Computed values

Crystal  Space group  Theory  Remark  Result
Mg17Cd22Sb5N6  P4/mmm  r2SCAN meta-GGA  -  cell volume V 923.0 Å³; number of atoms in the cell 50
Rb4KH5  R-3m  BLYP  -  cell volume V (hexagonal axes) 835.5 Å³; number of formula units Z 3
La3Ni  Pnma  r2SCAN+rVV10  -  cell volume V 470.9 Å³; number of atoms in the cell 16
A15 Ti3Hg  -  HSE06 hybrid DFT  -  cell volume V (8 atoms) 138.0 Å³
RuNiSi  F-43m  r2SCAN meta-GGA  -  cell volume V (Z = 4) 164.5 Å³
CuAlGeSe4  I-4  r2SCAN+rVV10  -  cell volume V (14 atoms) 319.9 Å³; volume per atom 22.85 Å³
WTlOI4  C2/m  rVV10  -  cell volume V (Z = 2) 443.3 Å³
CaBi3O6  R-3  r2SCAN+rVV10  -  cell volume V (hexagonal axes, Z = 6) 946.8 Å³; volume per atom 15.78 Å³
Mg5Ti2Nb2C3O6  P-3m1  r2SCANh  -  cell volume V (18 atoms) 178.7 Å³
Ba2Fe2OSe2Br2  I4/mmm  DFT (PBEsol)  -  cell volume V (Z = 2) 399.3 Å³
Ag3PO4  P-3m1  HSE06 hybrid DFT  -  cell volume V 232.4 Å³; number of formula units Z 2
ordered In0.625Ga0.375Se  P3m1  rev-vdW-DF2  -  cell volume V (16 atoms) 447.3 Å³
SnTiMoSe6  P3m1  r2SCAN+rVV10  -  cell volume V (9 atoms) 206.2 Å³; volume per atom 22.91 Å³
MnCoIr2  I4/mmm  r2SCAN meta-GGA  -  cell volume V 106.1 Å³; number of atoms in the cell 8
Sc3SiC  Pm-3m  DFT (PBEsol)  -  cell volume V (Z = 1) 84.06 Å³
Sc8Ti9RhB36  R-3m  r2SCAN meta-GGA  -  cell volume V (hexagonal axes, 162 atoms) 1482 Å³
Ta5Sb4  I4/m  r2SCAN+rVV10  -  cell volume V 374.2 Å³; number of atoms in the cell 18
Ba2AuP  Fm-3m  r2SCAN meta-GGA  -  cell volume V (Z = 4) 489.3 Å³; volume per atom 30.58 Å³
TiNH  F-43m  r2SCAN meta-GGA  -  cell volume V (12 atoms) 100.9 Å³
TlGeSbCl6  P312  vdW-DF2  doubtful: it relaxed to a cell whose proportions differ from the given one's by over 8%  cell volume V (Z = 1) 289.4 Å³
half-Heusler TiNiSn  F-43m  BEEF-vdW  -  cell volume V (12 atoms) 213.2 Å³
FeCo7  P4/mmm  DFT (PBEsol)  -  cell volume V 84.06 Å³; number of formula units Z 1; volume per atom 10.51 Å³
Ba3SrCu2  C2/m  r2SCAN+rVV10  -  cell volume V 1026 Å³; number of formula units Z 4; volume per atom 42.75 Å³
Mg6SiO8  Fm-3m  r2SCAN meta-GGA  -  cell volume V 573.0 Å³; number of formula units Z 4